Calculated properties

Q: What does PBE+D3(BJ) give for MoPBr (P-6m2)?
A: The volume of the conventional unit cell is 107.1 Å³, the number of atoms in the cell is 6 and the volume per atom is 17.84 Å³.

Task: estimate the LAK result for B2 PdAl (Pm-3m).
Answer: volume of the unit cell 29.55 Å³, number of atoms in the cell 2 and volume per atom 14.77 Å³

Task: estimate the r2SCAN+rVV10 result for NaSc3Te4 (I4/mmm).
Answer: conventional cell volume (Z = 2) 416.2 Å³

Q: What does PBE give for Fe2Hg3Sn2 (Pnma)?
A: The conventional cell volume is 640.1 Å³ and the number of formula units Z is 4.

Task: estimate the r²SCAN result for La3ZnGe3 (Imm2).
Answer: unit-cell volume (Z = 2) 357.6 Å³

Task: estimate the LDA result for ZrO2 (C2/m).
Answer: unit-cell volume (Z = 6) 260.3 Å³

Task: estimate the r²SCAN result for KCaGd4YO5Cl6 (P3).
Answer: volume of the unit cell 426.2 Å³ and number of atoms in the cell 18

Q: What does r²SCAN give for PdFe8Pt3 (P2/m)?
A: The unit-cell volume (12 atoms) is 160.5 Å³.

Q: What does r²SCAN give for CoMnO3(OH) (P21/m)?
A: The unit cell volume (Z = 2) is 109.9 Å³ and the volume per atom is 7.850 Å³.

Task: estimate the r²SCAN result for zinc-blende ZnTe.
Answer: cell volume V 228.4 Å³ and number of atoms in the cell 8

Q: What does HSE06 give for Al4As2PSb (I-4)?
A: The cell volume V is 379.8 Å³, the number of atoms in the cell is 16 and the volume per atom is 23.74 Å³.

Task: estimate the SevenNet-0 (machine-learned potential) result for Zn4Se3Te (Cm).
Answer: unit cell volume (16 atoms) 401.7 Å³